Computed values

r2SCAN+rVV10 gives hexagonal indium bismuthide [No. 186] a centre of gravity of the occupied Bi 6p states with respect to the Fermi energy of -2.54 eV.